Computed values

[r²SCAN] LaNi2Sb2 (P4/nmm): net moment = 0.00 μB/formula unit
[r2SCAN+rVV10] Co3H2Ni (P4/mmm, tetragonal): net moment = 5.47 μB/formula unit
[LDA+U] Ni4O8SiSn (F-43m, cubic) (remark: another spin order may be lower): net moment = 8.00 μB/formula unit
[r²SCAN] B4IrNb3 (P-6m2, hexagonal): net moment = 0.00 μB/formula unit
[r²SCAN] KAuZn (P4/nmm): net moment = 0.00 μB/formula unit
[r2SCAN+rVV10] CaMn2O12Si4 (C2, monoclinic) (remark: another spin order may be lower): net moment = 8.00 μB/formula unit
[r2SCAN+U] Ag2CuMnO4 (P2/m, monoclinic): net moment = 2.0 μB/formula unit
[r2SCAN+rVV10] PtSb2Si (Cmc21, orthorhombic): net moment = 0.00 μB/formula unit
[r²SCAN] OSc3Zn3 (Fd-3m, cubic): net moment = 0.00 μB/formula unit
[r2SCAN+rVV10] Au3CuS2 (R-3m, rhombohedral): net moment = 0.00 μB/formula unit
[TPSS] SnNiPF (P4/mmm) (remark: another spin order may be lower): net moment = 0.81 μB/formula unit
[LDA (VWN)] Co2FeNi4Pd (P-4m2, tetragonal) (remark: another spin order may be lower): net moment = 8.74 μB/formula unit
[r²SCAN] KAu3In4 (Pnma): net moment = 0.00 μB/formula unit
[r²SCAN] GeO5SnSr (Pbam, orthorhombic): net moment = 0.00 μB/formula unit
[PBE] Mg2Zr6Pt (I4/mmm): net moment = 0.00 μB/formula unit
[r2SCAN+U+rVV10] NiO3Th (Pm-3m, cubic): net moment = 0.00 μB/formula unit